Calculated properties

DFT-r2SCAN predicts that Al5Pd4Hf in P4/mmm has an energy above the ground-state hull of 46 meV atom⁻¹, a cohesive energy E_c of 4.88 eV/atom, an electronic density of states at the Fermi level N(E_F) of 0.35 per eV per atom, a bare linear specific-heat coefficient γ_b of 8.3 mJ/(mol K²), a crystallographic density D_x of 8.15 g/cm³ and a formation energy with SOC of -0.805 eV/atom. r²SCAN+rVV10 predicts that amorphous As0.31Te0.5Se0.19 (remark: a learned potential made the glass) has a phonon contribution to the entropy at 300 K of 5.62 k_B per atom and a phonon zero-point energy of 21.1 meV atom⁻¹. DFT-r2SCAN predicts that NiIr in P4/nmm has an energy above the ground-state hull of 70 meV atom⁻¹, a cohesive energy E_c of 5.84 eV/atom, an electronic density of states at the Fermi level N(E_F) of 1.13 per eV per atom, a bare linear specific-heat coefficient γ_b of 5.34 mJ/(mol K²), a crystallographic density D_x of 16.61 g/cm³ and a formation energy with SOC of 0.044 eV/atom. DFT-r2SCAN predicts that Ni4PtSn in P6/mmm has an energy above the ground-state hull of 131 meV atom⁻¹, a cohesive energy E_c of 4.66 eV/atom, an electronic density of states at the Fermi level N(E_F) of 1.14 per eV per atom, a bare linear specific-heat coefficient γ_b of 16.14 mJ/(mol K²), a crystallographic density D_x of 11.77 g/cm³ and a formation energy with SOC of -0.065 eV/atom. PBEsol+DMFT predicts that TaRhCu4 in F-43m has a Sommerfeld coefficient γ of 3.690 mJ/(mol K²). DFT-r2SCAN predicts that KH2PO3S in Cm has a vibrational entropy at 50 K of 17.6 J/(mol K), a vibrational entropy at 100 K of 50.4 J/(mol K), a vibrational entropy at 200 K of 105.6 J/(mol K), a vibrational entropy at 298 K of 147.2 J/(mol K), a vibrational entropy at 600 K of 244.0 J/(mol K) and a vibrational entropy at 1000 K of 328.8 J/(mol K). DFT-r2SCAN predicts that Zn6Y2Ca in P6/mmm has an energy above the ground-state hull of 24 meV atom⁻¹, a cohesive energy E_c of 2.51 eV/atom, an electronic density of states at the Fermi level N(E_F) of 0.57 per eV per atom, a bare linear specific-heat coefficient γ_b of 12.06 mJ/(mol K²) and a crystallographic density D_x of 5.56 g/cm³. DFT-r2SCAN predicts that Al2CdSeS3 in P1 has a constant-volume heat capacity at 50 K of 42.0 J/(mol K), a constant-volume heat capacity at 100 K of 84.7 J/(mol K), a constant-volume heat capacity at 200 K of 133.0 J/(mol K), a constant-volume heat capacity at 298 K of 152.6 J/(mol K), a constant-volume heat capacity at 600 K of 168.7 J/(mol K) and a constant-volume heat capacity at 1000 K of 172.2 J/(mol K).